Simulation summary

- In1 Mg1 [Pmma, No. 51]: DFT (r2SCAN) maximum ρλ over the transport axes 10.4 ×10⁻¹⁶ Ω m²
- Co2 Ge1 La1 Si1 Zr1 [P2/c, No. 13], 2 + 2 superlattice: DFT (r2SCAN) average nearest-neighbor distance around Ge (CN = 4) 2.567 Å, average nearest-neighbor distance around Si (CN = 4) 2.391 Å
- La3 Lu1 O6 [P3m1, No. 156], +3.6% uniaxial strain along [0001]: DFT-PBEsol minimum optical phonon frequency ω_min at the Γ point (imaginary modes negative) 51.99 cm⁻¹, one-third of the trace of the high-frequency dielectric tensor 4.800, orientationally averaged refractive index in the long-wavelength limit 2.191, linear birefringence (e-ray index minus o-ray index) -0.045
- Co1 Fe2 O24 P6 V3 [P1, No. 1]: hybrid DFT (HSE06) largest unsigned sphere-projected magnetic moment among iron sites 3.55 μ_B, largest unsigned sphere-projected magnetic moment among cobalt sites 2.60 μ_B, largest unsigned sphere-projected magnetic moment among vanadium sites 0.81 μ_B
- V2MoMn [P4/mmm]: r2SCAN+SOC V orbital moment for magnetization along the c axis -0.022 μ_B, orbital moment per V atom (M ∥ a) -0.024 μ_B
- Bi2 Ru1 Y6 [P-62m, No. 189]: r2SCAN+rVV10 D(EF) with spin-orbit interaction 0.58 per eV per atom
- Al1 Pt1 Sc1 [Pnma, No. 62]: DFT (r2SCAN) (remark: metallic, and in good metals electrons carry most of the heat) electronic contribution to the thermal conductivity at 300 K (Wiedemann–Franz law) 24 W m-1 K-1, ratio of bulk modulus to shear modulus 3.62, speed of sound (longitudinal) 4.68 km/s, transverse sound velocity 2.10 km/s, average sound speed v_avg 2.37 km/s, Debye temp. 272 K, amorphous limit of the lattice thermal conductivity 0.73 W m-1 K-1
- Li2 Na1 P1 S4 [I-42m, No. 121]: DFT (r2SCAN) cell volume per atom 20.0 A^3/atom
- C4 Se6 [P2_1/c, No. 14]: HSE06+D3(BJ) theoretical electronic band gap 1.81 eV
- Ga12 In1 Mg3 [P4/mmm, No. 123]: DFT (r2SCAN) D_calc 5.78 g cm⁻³
- Ba2 Co5 P4 [C2/m, No. 12]: DFT (r2SCAN) bulk modulus 90 GPa
- Co6 Fe5 Si1 [Immm, No. 71]: DFT (r2SCAN) shear elastic modulus 120 GPa, elastic modulus 300 GPa